YF3(010)/TaC(100) was studied in r2SCAN+rVV10 (remark: an idealized interface; this method failed its lab check), where its inverse interfacial capacitance density in the static limit equals -1.9 m²/F and its EOT increase with ions allowed to relax equals -0.7 Å.
Within r2SCAN+rVV10, SiO2(001) (I-42d) (distorted by relaxation)/cubic TaN(100) (remark: an idealized interface; this method failed its lab check) is found to have an inverse interfacial capacitance density in the static limit of 1.7 m²/F and an EOT increase with ions allowed to relax of 0.6 Å.
Within r2SCAN+rVV10, ScAl3N4(010)/TiAl(101) (remark: an idealized interface; this method failed its lab check) is found to have an inverse interfacial capacitance density in the static limit of -0.6 m²/F and an EOT increase with ions allowed to relax of -0.2 Å.